* Al2 Ti3 W1 in P4/mmm, tetragonal: BLYP N(E) within ~0.2 eV of EF 0.713 states/eV per atom
* As2S2Se in R3m: vdW-DF electron band mass 0.18 m_e